First-principles data

Crystal, Symmetry, Case, Functional, Remark, Result
Co₆Ca₂P₅, I4/mmm, -, DFT-r2SCAN, -, ρ_calc 5.67 g cm⁻³
In6P3NSb2, P3m1, -, DFT-r2SCAN, -, ρ_calc 5.359 g cm⁻³; average nearest-neighbour interatomic distance 2.505 angstrom; lattice parameter a 4.210 angstrom; c 20.98 angstrom; mean N-site bond distance (CN = 4) 2.396 angstrom
Pu3Pb, Pm-3m, -, DFT-r2SCAN, -, ρ_calc 14 g cm⁻³
Ga₄Co₄CaSr, P2/c, superlattice period 2 + 2, DFT-r2SCAN, -, ρ_calc 6.076 g cm⁻³; average nearest-neighbour interatomic distance 2.471 angstrom; lattice parameter a 5.565 angstrom; b 10.04 angstrom; c 6.869 angstrom; interaxial angle β in the conventional cell 113.9 degrees
amorphous zinc aluminum oxide (Zn₀.₆₄Al₀.₃₆O₁.₁₈), -, -, r²SCAN+rVV10, a learned potential made the glass, volumetric mass density 4.417 g cm⁻³; modulus of elasticity in tension 96.678 GPa; average cation CN 4.138; mean nearest-neighbour bond distance 1.908 angstrom; E_form -2.212 eV atom⁻¹
GaZnCa₂, Fm3̄m, -, DFT-r2SCAN, -, ρ_calc 3.677 g cm⁻³; average nearest-neighbour interatomic distance 3.160 angstrom; lattice parameter a 7.299 angstrom; mean Zn-site bond distance (CN = 8) 3.160 angstrom
Cu2MgSiSeS3, Pmn21, -, DFT-r2SCAN, -, ρ_calc 3.80 g cm⁻³; energy relative to competing phases 12 meV/atom; cohesive energy Ec 3.98 eV atom⁻¹
Al₆CuGe₂, P6̄2m, -, DFT-r2SCAN, -, ρ_calc 4.20 g cm⁻³; energy relative to competing phases 131 meV/atom; cohesive energy Ec 3.63 eV atom⁻¹; total DOS at the Fermi energy 0.38 per eV per atom
MoCsP₂O₇, P2₁/c, -, r²SCAN+U, -, ρ_calc 4.00 g cm⁻³
C₃H₅NTe₂, P1̄, at 4 GPa, HSE06+D3, -, ρ_calc 3.926 g cm⁻³; average nearest-neighbour interatomic distance 1.273 angstrom; min. C–1NN distance 1.086 angstrom; longest center-to-vertex distance in the C coordination polyhedron 1.301 angstrom; ΔV/V -24.24 %
HfCaSiO₅, C2/c, -, DFT-r2SCAN, -, ρ_calc 5.35 g cm⁻³
AlMnVC, P3̄m1, -, DFT-r2SCAN, -, ρ_calc 5.20 g cm⁻³